As2ErNi4 (space group P4_2/mnm, no. 136) by r2SCAN meta-GGA -> phonon energy below which half of the resistivity at 77 K lies 15 meV
Al2Cu5Si (space group I4/mmm, no. 139) by r2SCAN meta-GGA -> interband ε2 (0.5 eV) 41, interband ε2 (0.75 eV) 35, interband ε2 (1 eV) 38, interband ε2 (1.25 eV) 34, interband ε2 (1.5 eV) 30, interband ε2 (2 eV) 17
La3Rh2Ge4 (space group C2/m) by r2SCAN meta-GGA -> shear modulus 45 GPa, Young's modulus 115 GPa
MnNbTi4 (space group C2/m, no. 12) by r2SCAN meta-GGA -> mean Bader basin volume (Ti) 12.9 Å³, mean Bader basin volume (Nb) 22.5 Å³, mean Bader basin volume (Mn) 21.3 Å³
GaIr2Zr (space group I4/mmm, no. 139) by r2SCAN meta-GGA -> bulk modulus 227 GPa
Fr2PtI6, (111) film, about 13 Å thick (on the ordered crystal's own axes), with Rb for the outermost Fr by HSE12 -> ionization energy 6.35 eV
a-Si0.56B0.32Mg0.12O1.72 by r2SCAN+rVV10 (remark: a learned potential made the glass) -> mean Born charge (B) 2.22 e, mean Born charge (Mg) 2.00 e, mean Born charge (O) -1.60 e, mean Born charge (Si) 3.21 e
chalcopyrite zinc tin diphosphide by r2SCAN+rVV10, for its lowest face -> surface energy 0.96 J/m², surface ionisation energy of the face 5.38 eV
MnN2Se2 (space group C2/m) by HSE06 hybrid DFT -> calculated band gap 0.00 eV
HgNa2Pb (space group F-43m, no. 216) by HSE06 + spin-orbit coupling -> undoped conductivity over relaxation time (300 K) 74 ×10¹⁸ per Ω m s, undoped conductivity over relaxation time (600 K) 76 ×10¹⁸ per Ω m s, undoped conductivity over relaxation time (900 K) 80 ×10¹⁸ per Ω m s
LaSb (100) (Fm-3m)/LiO (10-12) (P6_3/mmc) by r2SCAN+rVV10 -> shortest distance across 2.07 Å, interface dipole -0.36 eV
La4BiAs2 (space group P21/m), neutral Ne interstitial, 28-atom cell, from the pure elements by SevenNet-l3i5 (machine-learned potential) -> formation energy 0.75 eV
2-manganese tetraphosphide, electrons in the conduction band by HSE06 + spin-orbit coupling -> highest power factor over relaxation time (300 K) 22 ×10¹⁰ W/(m K² s), highest power factor over relaxation time (600 K) 55 ×10¹⁰ W/(m K² s), highest power factor over relaxation time (900 K) 78 ×10¹⁰ W/(m K² s)
Hg3S2Se (space group C2, no. 5) by derived from HSE06, and from the study of doping limits (r2SCAN+rVV10, against HSE06's band edges) -> span between the two doping limits 1.80 eV
BaMoSe4 (space group I4_1/a, no. 88) by r2SCAN meta-GGA (remark: without LO-TO splitting) -> highest zone-center phonon 356 cm⁻¹
AlAs4GaSiZn (space group I-4, no. 82) by r2SCANh -> volume 22.0 Å³ per atom